rhombohedral HgInSbSe (R3m, rhombohedral) / WC / bulk modulus: 48 GPa
Hf3Zr6O (Cmc21) / r2SCAN meta-GGA / bulk modulus: 114 GPa
orthorhombic SnMoO2F6 (Amm2, orthorhombic) / r2SCAN+U+rVV10 / bulk modulus: 58 GPa
tetragonal cesium copper sulfide Cs2Cu6S5 (I4/mmm, tetragonal) / r2SCAN meta-GGA / bulk modulus: 47 GPa
Fe5B6 (Cmmm) / r2SCAN meta-GGA / bulk modulus: 237 GPa
rhombohedral EuHg intermetallic (R-3m, rhombohedral) / PET-OMat-S (machine-learned potential) (remark: doubtful: it relaxed to a cell whose proportions differ from the given one's by over 8%) / bulk modulus: 28 GPa
α-Al2O3, r²SCAN-relaxed geometry / RPA / bulk modulus: 258 GPa; vs measured: bulk modulus 250 GPa (ceramic, 293 K, 99.8% Al2O3, 0.2% MgO, 96% dense)
Ti2Pd4Au3 (C2/m) / r2SCAN meta-GGA / bulk modulus: 182 GPa
Ni3ZnGaGe (P-6m2) / r2SCAN meta-GGA / bulk modulus: 147 GPa
pyrite-type CdSe2 / r2SCAN meta-GGA / bulk modulus: 57 GPa
YInMo3O8 (R-3m) / r2SCAN+rVV10 / bulk modulus: 61 GPa
Au5Al3 (P4/mmm) / MACE-MPA-0 (machine-learned potential) / bulk modulus: 134 GPa
rhombohedral TiTa3Fe8 intermetallic (R3m, rhombohedral) / r2SCAN meta-GGA / bulk modulus: 183 GPa
metascolecite (CaAl2Si3O10·2H2O) / r2SCAN meta-GGA / bulk modulus: 55 GPa
tetragonal YGeO (P4/nmm, tetragonal) / r2SCAN meta-GGA / bulk modulus: 81 GPa
monoclinic Ti2Ir3Zn intermetallic (C2/m, monoclinic) / DFT (PBEsol) / bulk modulus: 249 GPa